- cadmium silicon arsenide (space group P-4m2), Al$_\text{Si}$ defect, substitution level 1/8: r²SCAN+D4 substitutional energy -1.00 eV
- TlSe-type InGaTe2 (space group I4/mcm), Sb substituting for In, 1 in 8: WC (remark: doubtful: the cell's symmetry or starting geometry may have kept it from a lower structure) substitutional energy 1.31 eV
- Ga$_2$In$_3$PSb$_4$ (space group Imm2), Sn$_\text{Sb}$ defect (site 1 of 4), substitution level 1/12: PET-OMat-S (machine-learned potential) substitutional energy 0.51 eV
- gamma-Ti3O5 (space group C2/c), Si substituting for Ti (site 1 of 2), 1 in 12: PBEsol substitutional energy 1.95 eV
- NbSeO$_5$ (space group P1), Bi$_\text{Nb}$ defect (6-fold site), substitution level 1/4: OFR2 (remark: doubtful: it includes the strain energy of another functional's geometry) substitutional energy 7.05 eV
- intermetallic WMoIrRh (space group Pmmm), Au$_\text{Rh}$ defect, substitution level 1/8: MACE-MPA-0 (machine-learned potential) substitutional energy 1.43 eV
- Ba2Mg4Sn3Sb (space group P-4m2), Bi substituting for Sb, 1 in 4: rev-vdW-DF2 (remark: doubtful: it includes the strain energy of another functional's geometry) substitutional energy 0.15 eV
- intermetallic NbMoSn$_4$ (space group I4/mcm), Pb$_\text{Sn}$ defect, substitution level 1/16: rev-vdW-DF2 (remark: doubtful: it includes the strain energy of another functional's geometry) substitutional energy 0.58 eV
- La9AlSn2 (space group P4/mmm), Bi substituting for Sn, 1 in 4: HSE06 (remark: doubtful: it includes the strain energy of another functional's geometry) substitutional energy -0.16 eV
- intermetallic UAu$_2$Sn (space group R-3m), Bi$_\text{Sn}$ defect, substitution level 1/8: PBEsol substitutional energy 0.54 eV
- Y$_3$SbO$_7$ (space group Cmcm), Hf$_\text{Y}$ defect (8-fold site), substitution level 1/12: r2SCAN (remark: doubtful: two programs disagree under PBEsol) substitutional energy 2.51 eV
- VTeSe$_4$ (space group C2/m), Po$_\text{Te}$ defect, substitution level 1/6: r2SCAN (remark: doubtful: it includes the strain energy of another functional's geometry) substitutional energy -0.04 eV
- scandium monotelluride (space group P6$_3$/mmc), Se$_\text{Te}$ defect (site 2 of 2), substitution level 1/16: PBEsol+SOC substitutional energy -0.66 eV
- yttrium indium nitride Y$_9$In$_3$N$_2$ (space group P-3m1), P$_\text{N}$ defect, substitution level 1/4: r2SCAN substitutional energy 1.52 eV
- intermetallic Zr$_3$Ru$_4$Ga (space group R-3m), Sn$_\text{Ga}$ defect, substitution level 1/4: rev-vdW-DF2 (remark: doubtful: it includes the strain energy of another functional's geometry) substitutional energy 0.49 eV
- ZrNbCN (space group Pmm2), O substituting for N (next to 4 Nb and 2 Zr), 1 in 8: r²SCAN+rVV10 substitutional energy -1.74 eV
- intermetallic Au$_3$Cu$_2$ (space group I4/mmm), Pt$_\text{Cu}$ defect, substitution level 1/10: HSE06 (remark: doubtful: it includes the strain energy of another functional's geometry) substitutional energy 0.05 eV
- W$_3$TaSe$_5$Te$_3$ (space group P3m1), P$_\text{Se}$ defect (site 1 of 5), substitution level 1/15: rVV10 substitutional energy 0.89 eV
- zirconium dioxide (space group P4$_2$/nmc), Pt$_\text{Zr}$ defect, substitution level 1/16: PBEsol substitutional energy 10.03 eV
- dithallium tritelluride (space group C2/m), Br$_\text{Te}$ defect (4-fold site), substitution level 1/18: MACE-MPA-0 (machine-learned potential) substitutional energy -0.52 eV
- Sr$_3$SbO$_6$ (space group R-3), Y$_\text{Sr}$ defect (site 1 of 2), substitution level 1/12: AM05 (remark: doubtful: it includes the strain energy of another functional's geometry) substitutional energy -4.39 eV
- hafnium zirconium niobium nitride HfZr$_4$NbN$_6$ (space group P3m1), S$_\text{N}$ defect (site 5 of 6), substitution level 1/18: r2SCAN substitutional energy 1.75 eV
- tantalum iridium silicide TaIrSi (space group F-43m), Ru$_\text{Ir}$ defect, substitution level 1/16: PBEsol substitutional energy 1.42 eV
- In$_2$PSb (space group P1), S$_\text{Sb}$ defect (site 2 of 2), substitution level 1/9: PBEsol (remark: doubtful) substitutional energy -0.52 eV
- tantalum tungsten molybdenum silicide Ta$_2$WMo$_2$Si$_3$ (space group C2/c), Ti$_\text{Ta}$ defect, substitution level 1/8: optB88-vdW (remark: doubtful: it includes the strain energy of another functional's geometry) substitutional energy -0.54 eV
- tetragonal Ru$_2$Ge$_3$, Tc$_\text{Ru}$ defect (site 1 of 3), substitution level 1/16: N12 (remark: doubtful: it includes the strain energy of another functional's geometry) substitutional energy 0.86 eV
- intermetallic Ir$_2$CuZn$_5$ (space group I4/mmm), Ru$_\text{Ir}$ defect, substitution level 1/8: PBEsol substitutional energy 0.26 eV
- indium gallium nitride InGaN$_2$ (space group R3m), O$_\text{N}$ defect (next to 1 Ga and 3 In), substitution level 1/14: PBEsol substitutional energy -2.14 eV
- intermetallic RbMgBi (space group P4/nmm), Se$_\text{Bi}$ defect, substitution level 1/8: PBEsol+D3 (remark: doubtful: it includes the strain energy of another functional's geometry) substitutional energy -0.71 eV
- intermetallic Sr$_2$CaCu$_2$ (space group P4/mbm), Y$_\text{Ca}$ defect, substitution level 1/6: r²SCAN+SOC (remark: doubtful: it includes the strain energy of another functional's geometry) substitutional energy 0.26 eV
- Rh$_6$LaSi$_3$Sb (space group P-6m2), Al$_\text{Si}$ defect, substitution level 1/9: PBEsol substitutional energy 0.39 eV
- Cu2ZnSnSe4 (space group I-42m), Ir substituting for Sn, 1 in 4: r2SCAN substitutional energy 2.04 eV